Calculated properties

Compound; Space group; Functional; Computed band gap [eV]
NiVSb2 (nickel vanadium antimonide); P63/mmc, hexagonal; LDA+SOC; 0.00
Ni5SiBi; P4/mmm, tetragonal; r2SCAN meta-GGA; 0.00